{"compound": "Y2CuAgSe4", "space_group": "C2/m", "system": "C2/m-type order, 0% pairs of dissimilar atoms", "method": "hybrid DFT (HSE06)", "calculated energy band gap [eV]": 2.1}
{"compound": "IrSi2", "space_group": "Cmce", "method": "DFT (r2SCAN)", "density of states at the Fermi level with spin-orbit coupling [per eV per atom]": 0.19, "spin-orbit-corrected cohesive energy E_coh [eV/atom]": 5.74}
{"compound": "Cu2MgSiSe4", "space_group": "Pmn21", "method": "MPB, on r2SCAN+rVV10 with the gap of HSE06", "shortest wavelength with anomalous dispersion in a waveguide [nm]": 782}
{"compound": "Zr3Ti2Al3", "space_group": "P63/mcm", "method": "DFT (r2SCAN)", "formation energy from the elements [eV/atom]": -0.4}
{"compound": "Ba2Si3O8", "space_group": "P21/c", "system": "substitutional N impurity at the O site (N_O), 4e site at (0.5, 0.65, 0.71), most favorable growth conditions for the defect", "method": "r2SCAN with HSE06 band edges", "energy of defect formation with the Fermi level at the gap centre [eV]": 1.67}
{"compound": "AlB3N2P2", "space_group": "Cm", "system": "free-standing 2D crystal, 1L", "method": "HSE12", "calculated energy band gap [eV]": 3.0}
{"compound": "Mg2RhIr", "space_group": "Fm-3m", "method": "DFT (r2SCAN)", "DOS at the Fermi level [per eV per atom]": 0.56}
{"compound": "Sn2Si3Ge3", "space_group": "Cm", "method": "SCAN", "remark": "doubtful: it includes the strain energy of another functional's geometry", "formation energy from the elements [eV/atom]": 0.1}
{"compound": "Ga2V2O7", "space_group": "C2/c", "method": "r2SCAN+U", "depth of the other spin channel's band edge below the valence band maximum [eV]": 2.38, "spin splitting between the conduction band edges [eV]": 0.90}
{"compound": "CaFe2O4-type BaLa2O4", "method": "DFT (r2SCAN)", "DOS effective mass m_d* of the conduction band [mₑ]": 0.92, "effective density of states at the conduction band edge at 300 K [per cm³]": 2.2e+19, "gap to the next-higher conduction band [eV]": 0.25, "m_h* [mₑ]": 4.2, "hole density-of-states effective mass [mₑ]": 7.4, "valence-band effective DOS at 300 K [per cm³]": 5.1e+20}
{"compound": "Mn5NiRh4", "space_group": "P4/mmm", "method": "DFT (r2SCAN)", "ε″ (interband, 0.5 eV)": 68, "ε″ (interband, 0.75 eV)": 31, "ε″ (interband, 1 eV)": 26, "ε″ (interband, 1.25 eV)": 28, "ε″ (interband, 1.5 eV)": 26, "ε″ (interband, 2 eV)": 17}
{"compound": "CAs2O5", "space_group": "P1", "method": "hybrid DFT (HSE06)", "calculated direct gap E_g^dir [eV]": 5.44, "calculated E_g (with SOC) [eV]": 5.33}
{"compound": "CaMg2MoN4", "space_group": "Pmn21", "method": "DFT (r2SCAN)", "Raman shift of the strongest line [1/cm]": 883, "percentage of the total Raman spectral area in the strongest line": 39, "Raman efficiency (strongest line) [×10⁻⁹ per cm per sr]": 350, "total Raman scattering efficiency [×10⁻⁹ per cm per sr]": 890, "average ion-clamped dielectric constant": 4.93}
{"compound": "Sr2Pd2Al", "space_group": "Fdd2", "method": "DFT (r2SCAN)", "unscreened plasma frequency [eV]": 2.44, "√⟨v_F²⟩ [×10⁵ m/s]": 3.13, "ρλ [×10⁻¹⁶ Ω m²]": 30.3, "lowest plasma frequency ω_p [eV]": 1.98, "largest intraband plasma frequency [eV]": 2.91, "resistivity × MFP along the best axis [×10⁻¹⁶ Ω m²]": 21.7}
{"compound": "SrCa2Ga", "space_group": "P4/mmm", "method": "hybrid DFT (HSE06)", "density of states within about 0.2 eV of the Fermi energy [states/eV per atom]": 0.729, "polycrystalline shear modulus in the Voigt-Reuss-Hill approximation [GPa]": 14.80, "isotropic Young's modulus in the Voigt–Reuss–Hill (VRH) scheme [GPa]": 35.93, "second-order elastic constant C11 [GPa]": 43.67, "second-order elastic constant C12 [GPa]": 7.45, "second-order elastic constant C13 [GPa]": 13.50}
{"compound": "Hf2Sn", "space_group": "Cmmm", "system": "biaxially strained by +2% in the (100) plane", "method": "DFT (r2SCAN)", "lowest zone-centre optic mode frequency (negative when imaginary) [1/cm]": 81.37}
{"compound": "CoFeP2O7", "space_group": "P1", "method": "r2SCAN+U shifted to the HSE06 gap", "refractive index extrapolated to infinite wavelength": 1.73, "optical permittivity ε_opt": 2.99, "index of refraction n for 589 nm light": 1.75, "long-wavelength Δn": 0.031, "optical anisotropy Δn (589 nm)": 0.035, "V_d": 55}
{"compound": "Ti3Co3BeB2", "space_group": "P-62m", "system": "spin-orbit: if heavy", "method": "isotropic Eliashberg theory in r2SCAN", "r2SCAN superconducting transition temperature from isotropic Eliashberg theory including any spin-orbit correction [K]": 0.0}
{"compound": "RhCoHgAl", "space_group": "F-43m", "system": "on the lattice of RhCoZnAl", "method": "hybrid DFT (HSE06)", "calculated energy band gap [eV]": 0.0}
{"compound": "YAl", "space_group": "Pm-3m", "method": "DFT (r2SCAN)", "unscreened Drude plasma frequency ħω_p [eV]": 3.78, "lowest plasmon energy [eV]": 13.70, "interband absorption onset energy [eV]": 0.44, "localized surface plasmon resonance quality factor −ε_1/ε_2 at 633 nm": 0.05, "α_s (opaque sample) [%]": 42, "VLT (10 nm film) [%]": 15}
{"compound": "C8H24As6BiN2RbS12", "space_group": "R-3", "method": "r2SCAN+rVV10 shifted to the HSE06 gap", "ordinary-ray index of refraction at a wavelength of 589 nm": 2.61, "index of refraction for c-polarized light (589 nm)": 2.24}
{"compound": "UMnC2", "space_group": "P4/nmm", "method": "DFT (r2SCAN)", "compression modulus [GPa]": 142}
{"compound": "Bi(HSeO3)(SeO3)", "space_group": "Cc", "method": "r2SCAN+D4", "mass per unit volume [g/cm3]": 5.36, "formation energy with respect to competing phases [meV atom⁻¹]": 6}
{"compound": "Hg3AsS4Cl", "space_group": "P63mc", "method": "DFT (r2SCAN)", "electric field gradient V_zz at As [×10²¹ V/m²]": -17.1, "EFG asymmetry parameter η at the As site": 0.00, "magnitude of e²qQ/h at the As site [MHz]": 129, "position of the highest-frequency peak in the arsenic NQR spectrum [MHz]": 64.4, "electric field gradient V_zz at Cl [×10²¹ V/m²]": 0.71, "EFG asymmetry parameter η at the Cl site": 0.00}
{"compound": "MgTi2FeIr2Al2", "space_group": "P-4m2", "method": "DFT (r2SCAN)", "elastic stiffness C11 [GPa]": 303, "elastic stiffness C12 [GPa]": 60.8, "elastic stiffness C13 [GPa]": 130, "elastic stiffness C33 [GPa]": 218, "elastic stiffness C44 [GPa]": 127, "elastic stiffness C66 [GPa]": 47.7}
{"compound": "Sr3ZnAl", "space_group": "Cmcm", "method": "r2SCAN+rVV10", "DOS at the Fermi level [per eV per atom]": 0.62}
{"compound": "NiCoO2", "space_group": "R-3m", "method": "r2SCAN+U", "formation energy from the elements [eV/atom]": -1.2}
{"compound": "Ba2O", "space_group": "P4/nmm", "method": "hybrid DFT (HSE06)", "calculated energy band gap [eV]": 0.0}
{"compound": "Ho3CuGeS7", "space_group": "P63", "method": "r2SCAN shifted to the HSE06 gap", "remark": "4f levels left out", "photon energy hν at the 1 per micron onset of direct absorption [eV]": 3.09, "calculated absorption edge offset above E_g [eV]": 0.28, "photon energy hν at the 10 per micron onset of direct absorption [eV]": 3.58, "α_direct at λ = 589 nm [per μm]": 0.00, "ideal solar conversion efficiency of a 0.5 micron thick PV cell without phonon-assisted absorption [%]": 3.6}
{"compound": "NdHO (111)", "space_group": "P4/nmm", "system": "terminated by H2O2 over 4 Nd, from the bulk band edges", "method": "hybrid DFT (HSE06)", "remark": "4f levels left out", "surface EA [eV]": 1.6}
{"compound": "Ge3AsTe6", "space_group": "P21/m", "method": "r2SCAN+rVV10", "average Ge Bader charge [e]": 0.39, "average As Bader charge [e]": 0.04, "average Te Bader charge [e]": -0.20}
{"compound": "NaLiGa2Se4", "space_group": "I-4", "method": "r2SCAN+rVV10", "energy offset between the first and second valence bands [eV]": 0.24}